First-principles data

| Formula | Space group | Functional | Remark | Result |
|---|---|---|---|---|
| Cd₃AlGa₂As₃Se₃ | Cm | r2SCAN | - | unit cell volume (Z = 2) 611.6 Å³; volume per atom 25.48 Å³ |
| Zr8Zn2CdInC4 | Imm2 | r2SCAN | - | unit cell volume 568.7 Å³; number of atoms in the cell 32 |
| Ba2Ca2ZnCd | Amm2 | LDA | doubtful: it relaxed to a cell whose proportions differ from the given one's by over 8% | unit cell volume 395.0 Å³; number of formula units Z 2; volume per atom 32.92 Å³ |
| Co₄FeNi₃ | Im3̄m | PBEsol | - | unit cell volume (16 atoms) 170.2 Å³; volume per atom 10.64 Å³ |
| PAt₃ | R3̄ | PET-MAD-S 1.6+D3(BJ) (machine-learned potential) | doubtful: it relaxed to a cell whose proportions differ from the given one's by over 8% | unit cell volume (hexagonal axes) 1016 Å³; number of atoms in the cell 24 |
| SrMg₂Sn₂ | I4/mmm | HSE06 | - | unit cell volume 282.2 Å³; number of formula units Z 2 |
| aktashite (Cu₆Hg₃As₄S₁₂) | - | HSE06 | - | unit cell volume (hexagonal axes) 1558 Å³; number of atoms in the cell 75 |
| NaBa4B3N6 | Im-3m | r2SCAN | - | unit cell volume 495.6 Å³; number of formula units Z 2 |
| MgCdPbHgSe4 | I-4 | PET-OMat-S (machine-learned potential) | - | unit cell volume 509.2 Å³; number of atoms in the cell 16; volume per atom 31.82 Å³ |
| Sc₂AgAl | P4/mmm | PET-OMat-S (machine-learned potential) | - | unit cell volume (4 atoms) 79.50 Å³ |
| hexagonal gadolinium oxide | - | PBEsol | - | unit cell volume 69.38 Å³; number of atoms in the cell 5; volume per atom 13.88 Å³ |
| TiVC | R3m | PBEsol | - | unit cell volume (hexagonal axes, 9 atoms) 105.3 Å³; volume per atom 11.70 Å³ |
| CdHg₄SeTe₄ | Imm2 | r2SCAN | - | unit cell volume 684.4 Å³; number of formula units Z 2 |
| BaLaCuS3 | Cmcm | PET-OMat-S+D3(BJ) (machine-learned potential) | - | unit cell volume 583.1 Å³; number of atoms in the cell 24 |
| Ga3Y4BN8 | P3m1 | PET-OMat-S (machine-learned potential) | - | unit cell volume 232.2 Å³; number of atoms in the cell 16 |
| BaAg2(CN)4 | I4/mmm | r2SCAN | - | unit cell volume (22 atoms) 444.0 Å³ |
| LaInPb | I4₁md | PET-OMat-S (machine-learned potential) | - | unit cell volume 388.9 Å³; number of atoms in the cell 12 |
| CrB-type scandium monosilicide | - | PBEsol | - | unit cell volume (Z = 4) 141.1 Å³ |
| ScGaO₃ | R3̄c | WC | - | unit cell volume (hexagonal axes) 314.5 Å³; number of atoms in the cell 30 |
| NaIn₃P₂Te₂ | P4̄m2 | PET-MAD-S 1.6 (machine-learned potential) | - | unit cell volume 250.0 Å³; number of formula units Z 1; volume per atom 31.24 Å³ |
| MgZr₃ | Pm3̄m | PBE | - | unit cell volume 89.60 Å³; number of atoms in the cell 4 |
| Tl₂Ge₂Te₃ | C2 | r2SCAN+rVV10 | - | unit cell volume 449.8 Å³; number of formula units Z 2; volume per atom 32.13 Å³ |
| PbZnF₄ | Cmc2₁ | PET-MAD-S 1.6 (machine-learned potential) | - | unit cell volume (Z = 4) 335.3 Å³ |
| La₄PdIn | F4̄3m | r2SCAN | - | unit cell volume (96 atoms) 3013 Å³ |